{"formula": "AlScLi2S4", "sg": "#5", "xc": "r2SCAN", "electronic part of the relative permittivity at the r²SCAN level": 5.94}
{"formula": "calcite-type ZnCO3", "xc": "r2SCAN", "electronic part of the relative permittivity at the r²SCAN level": 3.25}
{"formula": "Ta2IrPtGaGe", "sg": "R3m", "xc": "r2SCAN", "electronic part of the relative permittivity at the r²SCAN level": 17.40}
{"formula": "ZnCdMg2S4", "sg": "#121", "xc": "r2SCAN", "electronic part of the relative permittivity at the r²SCAN level": 4.54}
{"formula": "As4S10", "sg": "R3c", "xc": "r2SCAN", "electronic part of the relative permittivity at the r²SCAN level": 4.01}